Simulation summary

* In2GeS [Pna2_1], temperature: 900, bands: hse06, carriers: holes, doping: 19: strained cells' levels (r²SCAN, without spin-orbit coupling) holes' deformation potential 1.4 eV
* YAgCuIn intermetallic [F-43m]: DFT (PBEsol) lattice constant a 6.724 Å, density 8.197 g/cm³, mean distance to the nearest neighbour 2.912 Å
* strontium palladium zinc germanide Sr2PdZn4Ge3 [P-4m2]: r2SCAN meta-GGA formation energy -0.47 eV per atom
* PtNi2CuAl4 intermetallic [P4mm], (110) surface, film thickness 6.2 Å: r²SCAN+rVV10 work function 4.87 eV
* barium manganese gallium selenide Ba2MnGaSe5 [Cmc2_1]: r²SCAN+rVV10 mean Bader charge (Ba) 1.44 e, mean Bader charge (Mn) 1.21 e, mean Bader charge (Ga) 1.05 e, mean Bader charge (Se) -1.03 e
* rubidium copper phosphide Rb5CuP2 [R-3m]: r²SCAN+SOC r2SCAN gap with the coupling 1.23 eV
* MnGaAl intermetallic [P4_2/mmc]: DFT (PBEsol) volume 15.6 Å³ per atom
* C38H20F12N4O4Pd2 [P-1]: r²SCAN+rVV10 electrons per atom (filled shells, C 2p) 2.5, band centre from the valence band top (filled shells, C 2p) -6.13 eV, electrons per atom (filled shells, O 2p) 4.5, band centre from the valence band top (filled shells, O 2p) -6.23 eV, electrons per atom (filled shells, F 2p) 4.9, band centre from the valence band top (filled shells, F 2p) -7.65 eV
* BaAu2Ge2 [P4/nmm]: r2SCAN meta-GGA resistivity times mean free path along worst axis 36.8 ×10⁻¹⁶ Ω m²
* LiC5H3O4N2·H2O [P1]: r²SCAN+rVV10 elastic constant (C44) 19.6 GPa, elastic constant (C55) 19.2 GPa, elastic constant (C66) 30.1 GPa, elastic constant (C14) -0.4 GPa, elastic constant (C15) -2.3 GPa, elastic constant (C16) 29.5 GPa
* Al4N2AsSb [Pmm2]: HSE06 hybrid DFT volume 16.4 Å³ per atom
* KC3O5N4H [P-1]: r2SCAN meta-GGA bulk modulus 18 GPa
* HfNiPd intermetallic [Amm2]: r2SCAN meta-GGA colour CIELAB (L*) 76, colour CIELAB (a*) 1, colour CIELAB (b*) 3, colour CIELAB (C*) 3
* scandium cobalt arsenide Sc2CoAs [Amm2]: HSE06 hybrid DFT formation energy -0.79 eV per atom
* Ni14GaSn intermetallic [P4/mmm]: r2SCAN meta-GGA volume 11.2 Å³ per atom
* PbxGe1−xTe (x = 0.629) [Fm-3m], random alloy: r²SCAN+rVV10 (remark: The cell didn't keep the structure that is given, since the atoms of one kind of site moved 0.13 Å together, so its values are those of a distorted form) mean lengths of the given structures bonds (Pb–Te) 3.24 Å, mean lengths of the given structures bonds (Ge–Te) 3.10 Å
* Ti3V3Sn2 intermetallic [Pmm2], 119Sn Mössbauer spectrum: r2SCAN meta-GGA mean isomer shift against CaSnO3 or SnO2 1.47 mm/s
* Mg3Zr2Ga3 [Pmmm]: DFT (PBEsol) density of states within about 0.4 eV of the Fermi level 0.352 states/eV per atom
* Ca6AuGa5 [Cmmm]: r2SCAN meta-GGA bulk modulus 44 GPa
* MgZrBi2 [P4/mmm]: r²SCAN+rVV10 reflectance (450 nm) 58 %, reflectance (550 nm) 53 %, reflectance (633 nm) 57 %, reflectance (650 nm) 58 %
* MnC18N5H16O4 [P-1], +1.5% uniaxial strain along [001]: r2SCAN meta-GGA net magnetic moment 0.09 μB per atom
* SrB2C8 [Ima2]: HSE06 hybrid DFT volume 12.8 Å³ per atom
* BaBi6O4(PO4)4 [P-1], at T = 300 K: r2SCAN meta-GGA cubic forces at classical thermal displacements percent of harmonic 13, four phonon percent of heat carrying phonons scattering 19, tunnelling percent of conductivity 45
* Y3MgZn2 [P4/mmm]: r2SCAN meta-GGA nearest neighbours (Y–Zn) 3.05 Å, nearest neighbours (Y–Mg) 3.33 Å
* PrOBr [P4/nmm], Se on Br's site: r²SCAN+rVV10 with HSE06 band edges (remark: 4f levels left out) transition level above valence band (0/-1) 1.85 eV, transition level below conduction band (0/-1) 3.68 eV
* BaMo(AsO4)2 [P-3]: r²SCAN+U shifted to the HSE06 gap refractive index at 589 nm (across c) 1.99, refractive index at 589 nm (along c) 1.98
* Y3Pd2In3 [P-62m], -1.6% biaxial strain in the (0001) plane: optB86b-vdW calculated band gap 0.00 eV
* zinc scandium indium sulfide ZnScInS3 [Cmcm]: r2SCAN meta-GGA (remark: has imaginary modes; without LO-TO splitting) highest zone-center phonon frequency 344 cm⁻¹
* Ni5ZnAl2 [Cmmm]: r2SCAN meta-GGA lattice constant a 6.678 Å, lattice constant b 7.346 Å, lattice constant c 3.673 Å, density 7.607 g/cm³, mean distance to the nearest neighbour 2.447 Å
* Si3C [P-4m2], +1.6% biaxial (001) strain at constant perpendicular cell length: GFN1-xTB (tight binding) density of states within about 0.2 eV of the Fermi level 0.135 states/eV per atom, energy relative to the unstrained cell 7.189 meV/atom, mean in-plane stress, positive in tension 4.386 GPa
* BeZn2Se3 [P3m1]: BEEF-vdW formation energy -0.70 eV per atom
* potassium copper chromium chloride KCuCrCl6 [C2]: r²SCAN+U+rVV10 electrons per atom (filled shells, K 3p) 6.0, band centre from the valence band top (filled shells, K 3p) -11.63 eV, electrons per atom (filled shells, Cu 3d) 9.3, band centre from the valence band top (filled shells, Cu 3d) -3.37 eV, electrons per atom (filled shells, Cr 3d) 4.4, band centre from the valence band top (filled shells, Cr 3d) -2.11 eV